## Zn2HfSiO6 (R3, #146)
SevenNet-l3i5 (machine-learned potential) results
cell volume V (hexagonal axes): 316.1 Å³
number of formula units Z: 3
volume per atom: 10.54 Å³